- trigonal Cu1 Ga2 Rh3 [P-3m1]: DFT (PBEsol) cell volume 78.36 Å³, number of formula units Z 1
- ScRhNiIn [Imm2]: SG4 volume of the unit cell (Z = 2) 125.0 Å³
- rhombohedral Cl6 Ga1 Ti1 [R3]: rVV10 unit cell volume (hexagonal axes) 573.4 Å³, number of formula units Z 3
- Ni35IrTe24 [Pm]: r2SCAN meta-GGA volume of the conventional unit cell (Z = 1) 1046 Å³, volume per atom 17.43 Å³